Simulation summary

Crystal	Space group	Case	Functional	Longest Pt–X distance (X = first-shell neighbor) [angstrom]	(001) out-of-plane strain [%]
Pt6VTa	Cmmm	+2.4% (001) biaxial strain	r2SCAN meta-GGA	2.835	-1.519